Calculated properties

## CaCuFeGe2 (I-4m2), (001) in-plane biaxial strain of -2.4%
PBEsol+DMFT results
remark: not the ground state
Sommerfeld constant: 25.025 mJ/(mol K²)